First-principles data

DFT-PBE run on cubic Li2S finished: unit cell volume (Z = 4) = 185.3 Å³, volume per atom = 15.44 Å³